DFT results

Task: estimate the rVV10 result for SiP (R-3m).
Answer: unit-cell volume (hexagonal axes, 12 atoms) 251.5 Å³

Task: estimate the r²SCAN result for KMnCl4 (R-3).
Answer: unit cell volume (hexagonal axes) 1446 Å³, number of atoms in the cell 54 and volume per atom 26.78 Å³

Task: estimate the SevenNet-l3i5 (machine-learned potential) result for Fe7Ru (Fm-3m).
Answer: cell volume 371.6 Å³ and number of formula units Z 4

Task: estimate the GGA-PBE result for rock salt LuS.
Answer: volume of the unit cell (Z = 4) 156.7 Å³ and volume per atom 19.59 Å³